Simulation summary

According to DFT-r2SCAN, F6LiPdRb (P312, No. 149) has a hole effective mass in the ab plane of 17 m₀ and a hole effective mass along c of 29 m₀. At the DFT-HSE06 level, tetragonal SrSnO3 (I4/mcm) shows a formation enthalpy of -2.3 eV/atom. At the DFT-r2SCAN level, AuNb2Ni9 (P4/mmm, No. 123) shows a partial DOS of Nb 4d states at E_F per eV and Nb atom of 0.20, a partial DOS of Ni 3d states at E_F per eV and Ni atom of 0.23 and a partial DOS of Au 5d states at E_F per eV and Au atom of 0.22. At the DFT-r2SCAN level, HfO2 covered by Hf3Sb (remark: a learned potential made the glass) shows a work function Φ of the detached electrode of 3.478 eV and a work of separation with slabs frozen at the interface geometry of 2.643 J/m².